DFT results

monoclinic Ba2CeReO6 (No. 12) by r2SCAN+U => mean Bader effective charge QB of Ba 1.58 e, mean Bader effective charge QB of Ce 2.25 e, mean Bader effective charge QB of Re 2.34 e, mean Bader effective charge QB of O -1.29 e
monoclinic MgV2I6 (No. 12) by r2SCAN+U+rVV10 => mean Bader effective charge QB of Mg 1.67 e, mean Bader effective charge QB of V 1.22 e, mean Bader effective charge QB of I -0.69 e
rhombohedral BiMg2RhO6 (No. 146) by r2SCAN => mean Bader effective charge QB of Bi 2.34 e, mean Bader effective charge QB of Mg 1.75 e, mean Bader effective charge QB of Rh 1.50 e, mean Bader effective charge QB of O -1.23 e
orthorhombic VMoRh2 (No. 65) by r2SCAN => mean Bader effective charge QB of V 1.05 e, mean Bader effective charge QB of Mo 0.60 e, mean Bader effective charge QB of Rh -0.83 e
hexagonal Ti6AgBi2 (No. 189) by r2SCAN => mean Bader effective charge QB of Ti 0.97 e, mean Bader effective charge QB of Ag -2.28 e, mean Bader effective charge QB of Bi -1.76 e
monoclinic C8H8N2O4S2 (No. 14) by r2SCAN+rVV10 => mean Bader effective charge QB of C 0.74 e, mean Bader effective charge QB of H 0.11 e, mean Bader effective charge QB of O -1.16 e, mean Bader effective charge QB of N -1.31 e, mean Bader effective charge QB of S 0.20 e
tetragonal La2O (No. 123) by r2SCAN => mean Bader effective charge QB of La 0.73 e, mean Bader effective charge QB of O -1.47 e
orthorhombic Nb3SiTe6 (No. 62) by r2SCAN+rVV10 => mean Bader effective charge QB of Nb 1.13 e, mean Bader effective charge QB of Si -0.04 e, mean Bader effective charge QB of Te -0.56 e
trigonal CaCrIrO6 (No. 163) by r2SCAN => mean Bader effective charge QB of Ca 1.67 e, mean Bader effective charge QB of Cr 2.08 e, mean Bader effective charge QB of Ir 2.22 e, mean Bader effective charge QB of O -1.00 e
orthorhombic LaZn2GaGe (No. 44) by r2SCAN => mean Bader effective charge QB of La 1.48 e, mean Bader effective charge QB of Zn -0.21 e, mean Bader effective charge QB of Ga -0.16 e, mean Bader effective charge QB of Ge -0.90 e
orthorhombic LiTlPbO4 (No. 74) by r2SCAN => mean Bader effective charge QB of Li 0.92 e, mean Bader effective charge QB of Tl 1.57 e, mean Bader effective charge QB of Pb 2.06 e, mean Bader effective charge QB of O -1.14 e
La3RhPt (P21/m) by r2SCAN => mean Bader effective charge QB of La 1.20 e, mean Bader effective charge QB of Rh -1.64 e, mean Bader effective charge QB of Pt -1.97 e
orthorhombic Nb2Si (No. 62) by r2SCAN => mean Bader effective charge QB of Nb 0.69 e, mean Bader effective charge QB of Si -1.38 e
triclinic C9H6O2 (No. 2) by r2SCAN+rVV10 => mean Bader effective charge QB of C 0.14 e, mean Bader effective charge QB of O -1.24 e
SrY2Ga2 (P4/mbm) by r2SCAN => mean Bader effective charge QB of Sr 1.02 e, mean Bader effective charge QB of Y 1.36 e, mean Bader effective charge QB of Ga -1.87 e
monoclinic RbAg2F4 (No. 15) by r2SCAN => mean Bader effective charge QB of Rb 0.91 e, mean Bader effective charge QB of Ag 0.97 e, mean Bader effective charge QB of F -0.71 e